vdW-DF3-opt2 gives CsIF₆ (R3̄) an enthalpy of formation of -2.14 eV per atom. DFT (r2SCAN) gives Tc₅Si₃ (P6₃/mcm) an enthalpy of formation of -0.41 eV per atom. r2SCAN+rVV10 predicts that CaTe (F4̄3m) has an enthalpy of formation of -1.60 eV per atom. Experiment gives CaTe (NaCl type, Fm-3m) a formation enthalpy of -65 kcal/mol (298 K). r2SCAN+rVV10 predicts that Rb₄As₃ (Cmcm) has an enthalpy of formation of -0.55 eV per atom. DFT (r2SCAN) predicts that Au₂ZrGa (I4/mmm) has an enthalpy of formation of -0.47 eV per atom. PBEsol+D3 predicts that CsAuTeSe₂ (C2/c) has an enthalpy of formation of -0.42 eV per atom. DFT (r2SCAN) predicts that a configurationally random alloy of Al₀.₅In₀.₅N (P6₃mc) has an enthalpy of formation of -0.80 eV per atom. DFT (PBEsol) predicts that Ag3TlZrS4 (P-43m) has an enthalpy of formation of -0.59 eV per atom. SG4 predicts that Sn₃Pb₅ (P4̄3m) has an enthalpy of formation of 0.27 eV per atom. DFT (r2SCAN) predicts that CsSn4O8 (I4/m) has an enthalpy of formation of -1.78 eV per atom. DFT (r2SCAN) gives Zr3TiSbTe3 (P-6m2) an enthalpy of formation of -0.87 eV per atom. DFT (r2SCAN) predicts that La₆Zn₂C (P2₁/c) has an enthalpy of formation of -0.20 eV per atom.